Computed values

| Compound | Space group | Method | Remark | Magnetic moment [μB per atom] |
|---|---|---|---|---|
| FeAs3O7 | C2221 | AM05 | not the ground state | 0.18 |
| CaPtF6 | R-3 | r²SCAN | - | 0.00 |
| CaGaGeN3 | Cc | r²SCAN | - | 0.00 |
| HfAu2 | I4/mmm | revTPSS | - | 0.00 |